Calculated properties

Mn2Au8Zn in C2/m
functional: r2SCAN meta-GGA
maximum ρλ over the transport axes: 21.6 ×10⁻¹⁶ Ω m²

CeGaBr (cerium gallium bromide) in P3̄m1, #164
functional: HSE06 hybrid DFT
calculated bandgap energy: 0.12 eV

BiMgMnO6 in P-1
functional: r2SCAN meta-GGA
mean Bader charge on bismuth atoms: 2.58 e
mean Bader charge on magnesium atoms: 1.78 e
mean Bader charge on manganese atoms: 2.00 e
mean Bader charge on oxygen atoms: -1.06 e

Rh2MnSi in P4/mmm
functional: r2SCAN meta-GGA
interband ε_2 at 3 eV: 13
interband ε_2 at 5 eV: 10